monoclinic Mo2O8Zr (C2/m, No. 12), under +2.25% shear between [100] and [010]
functional: HSE06+D3(BJ)
remark: without LO-TO splitting
maximum zone-center phonon frequency (no LO-TO splitting): 1045 1/cm

HfZrGe2O8 (Cm), on the lattice of HfTiGe2O8
functional: r2SCAN
remark: without LO-TO splitting
maximum zone-center phonon frequency (no LO-TO splitting): 853 1/cm

monoclinic ordered Cs0.75K0.25O2 (C2, No. 5)
functional: r2SCAN
remark: without LO-TO splitting
maximum zone-center phonon frequency (no LO-TO splitting): 1205 1/cm

trigonal F6Na2Pt (P321, No. 150)
functional: r2SCAN
remark: without LO-TO splitting
maximum zone-center phonon frequency (no LO-TO splitting): 603 1/cm

tetragonal Bi2ClO4Sm (P4/mmm, No. 123)
functional: r2SCAN
remark: without LO-TO splitting
maximum zone-center phonon frequency (no LO-TO splitting): 538 1/cm

HgZn3STe3 (R3m)
functional: r2SCAN
remark: without LO-TO splitting
maximum zone-center phonon frequency (no LO-TO splitting): 303 1/cm

orthorhombic RuSi2Zr2 (Immm, No. 71)
functional: HSE06
remark: without LO-TO splitting
maximum zone-center phonon frequency (no LO-TO splitting): 441 1/cm

tetragonal Au2Cu2HfIn2Ti (I-4, No. 82)
functional: MACE-MPA-0 (machine-learned potential)
remark: without LO-TO splitting
maximum zone-center phonon frequency (no LO-TO splitting): 168 1/cm